Computed values

Within r2SCAN shifted to the HSE06 gap, Tl2CuCl3F in Cmmm is found to have a RI (long-wavelength limit) of 2.04, a high-frequency dielectric constant of 4.15, a RI at 589 nm of 2.12, a birefringence Δn at long wavelengths of 0.162, an optical birefringence at 589 nm of 0.209 and a lowest photon energy with direct absorption coefficient α_dir ≥ 1 μm⁻¹ of 2.71 eV.
K2PmHoTe4 in P2/m was studied in r2SCAN+rVV10 shifted to the HSE06 gap, where its RI (long-wavelength limit) equals 2.51, its high-frequency dielectric constant equals 6.31, its RI at 589 nm equals 2.84, its birefringence Δn at long wavelengths equals 0.184, its optical birefringence at 589 nm equals 0.344 and its lowest photon energy with direct absorption coefficient α_dir ≥ 1 μm⁻¹ equals 2.71 eV.
PrGdCl3 in C2/m was studied in r2SCAN+rVV10 shifted to the HSE06 gap, where its RI (long-wavelength limit) equals 2.74, its high-frequency dielectric constant equals 7.50, its RI at 589 nm equals 3.17, its birefringence Δn at long wavelengths equals 0.378, its optical birefringence at 589 nm equals 1.973 and its lowest photon energy with direct absorption coefficient α_dir ≥ 1 μm⁻¹ equals 1.26 eV.
Within r2SCAN shifted to the HSE06 gap, Ba3SrRu2O9 in C2/c is found to have a RI (long-wavelength limit) of 2.19, a high-frequency dielectric constant of 4.80, a RI at 589 nm of 2.32, a birefringence Δn at long wavelengths of 0.105, an optical birefringence at 589 nm of 0.177 and a reciprocal dispersive power of 9.0.
K2TcN3 in Cmcm was studied in r2SCAN shifted to the HSE06 gap, where its RI (long-wavelength limit) equals 2.46, its high-frequency dielectric constant equals 6.03, its birefringence Δn at long wavelengths equals 0.311, its optical birefringence at 589 nm equals 1.038 and its lowest photon energy with direct absorption coefficient α_dir ≥ 1 μm⁻¹ equals 1.45 eV.
Within r2SCAN+rVV10 shifted to the HSE06 gap, K2CaSnTe4 in I-42m is found to have a RI (long-wavelength limit) of 2.54, a high-frequency dielectric constant of 6.44, a RI at 589 nm of 2.91, a birefringence Δn at long wavelengths of 0.131, an optical birefringence at 589 nm of 0.178 and a lowest photon energy with direct absorption coefficient α_dir ≥ 1 μm⁻¹ of 2.40 eV.
Within r2SCAN+U shifted to the HSE06 gap, LaCrF6 in Fm-3m is found to have a RI (long-wavelength limit) of 1.43, a high-frequency dielectric constant of 2.04, a RI at 589 nm of 1.44, a reciprocal dispersive power of 69, a lowest photon energy with direct absorption coefficient α_dir ≥ 1 μm⁻¹ of 6.87 eV and a calculated absorption edge offset above Eg of 0.87 eV.
Within r2SCAN+U shifted to the HSE06 gap, Ba3MgW2O9 in C2 is found to have a RI (long-wavelength limit) of 2.36, a high-frequency dielectric constant of 5.59, a RI at 589 nm of 1.98, a birefringence Δn at long wavelengths of 0.023, an optical birefringence at 589 nm of 0.722 and a lowest photon energy with direct absorption coefficient α_dir ≥ 1 μm⁻¹ of 1.57 eV.
Within r2SCAN shifted to the HSE06 gap, Li2Ce2O2TeSe in P4mm is found to have a RI (long-wavelength limit) of 2.18, a high-frequency dielectric constant of 4.76, a RI at 589 nm of 2.26, a birefringence Δn at long wavelengths of 0.057, an optical birefringence at 589 nm of 0.061 and a lowest photon energy with direct absorption coefficient α_dir ≥ 1 μm⁻¹ of 2.84 eV.
Li8PbO6 in R-3 was studied in r2SCAN shifted to the HSE06 gap, where its RI (long-wavelength limit) equals 1.82, its high-frequency dielectric constant equals 3.31, its RI at 589 nm equals 1.86, its birefringence Δn at long wavelengths equals 0.043, its optical birefringence at 589 nm equals 0.049 and its reciprocal dispersive power equals 26.
K2PdS2 in Immm was studied in r2SCAN shifted to the HSE06 gap, where its RI (long-wavelength limit) equals 2.26, its high-frequency dielectric constant equals 5.12, its RI at 589 nm equals 2.45, its birefringence Δn at long wavelengths equals 0.655, its optical birefringence at 589 nm equals 0.891 and its lowest photon energy with direct absorption coefficient α_dir ≥ 1 μm⁻¹ equals 2.86 eV.
Ca4BiSbS in I4mm was studied in r2SCAN shifted to the HSE06 gap+SOC, where its RI (long-wavelength limit) equals 3.00, its high-frequency dielectric constant equals 8.99, its RI at 589 nm equals 3.59, its birefringence Δn at long wavelengths equals 0.195, its optical birefringence at 589 nm equals 0.080 and its lowest photon energy with direct absorption coefficient α_dir ≥ 1 μm⁻¹ equals 1.39 eV.
RaSrBiI in R3m was studied in r2SCAN shifted to the HSE06 gap+SOC, where its RI (long-wavelength limit) equals 2.67, its high-frequency dielectric constant equals 7.11, its RI at 589 nm equals 2.80, its birefringence Δn at long wavelengths equals 0.045, its optical birefringence at 589 nm equals 0.361 and its lowest photon energy with direct absorption coefficient α_dir ≥ 1 μm⁻¹ equals 1.14 eV.
BaSr2CrF8 in P-1 was studied in r2SCAN+U shifted to the HSE06 gap, where its RI (long-wavelength limit) equals 1.48, its high-frequency dielectric constant equals 2.20, its RI at 589 nm equals 1.49, its birefringence Δn at long wavelengths equals 0.014, its optical birefringence at 589 nm equals 0.014 and its reciprocal dispersive power equals 86.
Within r2SCAN+rVV10 shifted to the HSE06 gap, C10H12ClNO3S in P-1 is found to have a RI (long-wavelength limit) of 1.70, a high-frequency dielectric constant of 2.90, a RI at 589 nm of 1.74, a birefringence Δn at long wavelengths of 0.252, an optical birefringence at 589 nm of 0.279 and a reciprocal dispersive power of 30.
Within r2SCAN+U shifted to the HSE06 gap, Ag2FeScO4 in P-3m1 is found to have a RI (long-wavelength limit) of 2.35, a high-frequency dielectric constant of 5.51, a RI at 589 nm of 2.50, a birefringence Δn at long wavelengths of 0.118, an optical birefringence at 589 nm of 0.169 and a reciprocal dispersive power of 9.7.
Within r2SCAN shifted to the HSE06 gap, Bi2CrO6 in Aea2 is found to have a RI (long-wavelength limit) of 2.53, a high-frequency dielectric constant of 6.40, a RI at 589 nm of 2.76, a birefringence Δn at long wavelengths of 0.111, an optical birefringence at 589 nm of 0.217 and a lowest photon energy with direct absorption coefficient α_dir ≥ 1 μm⁻¹ of 2.72 eV.
AsS2 in C2 was studied in r2SCAN+rVV10 shifted to the HSE06 gap, where its RI (long-wavelength limit) equals 2.72, its high-frequency dielectric constant equals 7.39, its RI at 589 nm equals 2.96, its birefringence Δn at long wavelengths equals 0.428, its optical birefringence at 589 nm equals 0.558 and its lowest photon energy with direct absorption coefficient α_dir ≥ 1 μm⁻¹ equals 2.83 eV.
Rb2ScPuS4 in P2/m was studied in r2SCAN+rVV10 shifted to the HSE06 gap, where its RI (long-wavelength limit) equals 2.23, its high-frequency dielectric constant equals 4.95, its RI at 589 nm equals 2.40, its birefringence Δn at long wavelengths equals 0.210, its optical birefringence at 589 nm equals 0.325 and its lowest photon energy with direct absorption coefficient α_dir ≥ 1 μm⁻¹ equals 2.30 eV.
RbHgIF2 in P21/m was studied in r2SCAN+rVV10 shifted to the HSE06 gap, where its RI (long-wavelength limit) equals 1.79, its high-frequency dielectric constant equals 3.21, its RI at 589 nm equals 1.84, its birefringence Δn at long wavelengths equals 0.260, its optical birefringence at 589 nm equals 0.303 and its reciprocal dispersive power equals 20.
RbAuI3 in C2/m was studied in r2SCAN+rVV10 shifted to the HSE06 gap, where its RI (long-wavelength limit) equals 2.99, its high-frequency dielectric constant equals 8.95, its birefringence Δn at long wavelengths equals 1.220, its optical birefringence at 589 nm equals 1.004 and its lowest photon energy with direct absorption coefficient α_dir ≥ 1 μm⁻¹ equals 0.94 eV.
Within r2SCAN shifted to the HSE06 gap, RbTl2RuF8 in P2/m is found to have a RI (long-wavelength limit) of 1.95, a high-frequency dielectric constant of 3.80, a RI at 589 nm of 1.69, a birefringence Δn at long wavelengths of 0.288, an optical birefringence at 589 nm of 0.201 and a lowest photon energy with direct absorption coefficient α_dir ≥ 1 μm⁻¹ of 1.17 eV.
Within r2SCAN+rVV10 shifted to the HSE06 gap, Cs2LiScCl6 in Fm-3m is found to have a RI (long-wavelength limit) of 1.76, a high-frequency dielectric constant of 3.09, a RI at 589 nm of 1.79, a reciprocal dispersive power of 38, a lowest photon energy with direct absorption coefficient α_dir ≥ 1 μm⁻¹ of 5.49 eV and a calculated absorption edge offset above Eg of 0.11 eV.
Within r2SCAN shifted to the HSE06 gap, SrCaAg2F6 in P21/c is found to have a RI (long-wavelength limit) of 1.55, a high-frequency dielectric constant of 2.41, a RI at 589 nm of 1.57, a birefringence Δn at long wavelengths of 0.010, an optical birefringence at 589 nm of 0.011 and a reciprocal dispersive power of 60.
Within r2SCAN+U shifted to the HSE06 gap, Mn13Al4Sb2Si2O28 in C2/m is found to have a RI (long-wavelength limit) of 1.85, a high-frequency dielectric constant of 3.41, a RI at 589 nm of 1.88, a birefringence Δn at long wavelengths of 0.036, an optical birefringence at 589 nm of 0.035 and a reciprocal dispersive power of 34. As measured, it has a refractive index of 1.92 (katoptrite, single crystal, at 589 nm, least principal value).
hexagonal delafossite YCuO2 was studied in r2SCAN shifted to the HSE06 gap, where its RI (long-wavelength limit) equals 2.05, its high-frequency dielectric constant equals 4.22, its RI at 589 nm equals 2.14, its birefringence Δn at long wavelengths equals 0.142, its optical birefringence at 589 nm equals 0.183 and its reciprocal dispersive power equals 17.
Within r2SCAN+rVV10 shifted to the HSE06 gap, AgPuCl4 in C2/m is found to have a RI (long-wavelength limit) of 1.82, a high-frequency dielectric constant of 3.32, a RI at 589 nm of 1.85, a birefringence Δn at long wavelengths of 0.082, an optical birefringence at 589 nm of 0.090 and a reciprocal dispersive power of 38.
Within r2SCAN shifted to the HSE06 gap, metavariscite-type InPO4·2H2O is found to have a RI (long-wavelength limit) of 1.57, a high-frequency dielectric constant of 2.48, a RI at 589 nm of 1.59, a birefringence Δn at long wavelengths of 0.022, an optical birefringence at 589 nm of 0.022 and a reciprocal dispersive power of 71.
Within r2SCAN shifted to the HSE06 gap, skutterudite Co2Ge3Se3 is found to have a RI (long-wavelength limit) of 3.92, a high-frequency dielectric constant of 15.4, a RI at 589 nm of 5.07, a birefringence Δn at long wavelengths of 0.008, an optical birefringence at 589 nm of 0.023 and a lowest photon energy with direct absorption coefficient α_dir ≥ 1 μm⁻¹ of 1.35 eV.
Fr3Sb2Cl9 in P-3m1 was studied in r2SCAN+rVV10 shifted to the HSE06 gap, where its RI (long-wavelength limit) equals 2.00, its high-frequency dielectric constant equals 4.00, its RI at 589 nm equals 2.12, its birefringence Δn at long wavelengths equals 0.005, its optical birefringence at 589 nm equals 0.017 and its reciprocal dispersive power equals 9.2.
Ca2CdAs2 in Cmc21 was studied in r2SCAN+rVV10 shifted to the HSE06 gap, where its RI (long-wavelength limit) equals 3.04, its high-frequency dielectric constant equals 9.22, its RI at 589 nm equals 3.69, its birefringence Δn at long wavelengths equals 0.119, its optical birefringence at 589 nm equals 0.343 and its lowest photon energy with direct absorption coefficient α_dir ≥ 1 μm⁻¹ equals 1.77 eV.
Within r2SCAN+rVV10 shifted to the HSE06 gap, C5H4ClGeNOS in P21/c is found to have a RI (long-wavelength limit) of 1.96, a high-frequency dielectric constant of 3.82, a RI at 589 nm of 2.03, a birefringence Δn at long wavelengths of 0.064, an optical birefringence at 589 nm of 0.071 and a reciprocal dispersive power of 16.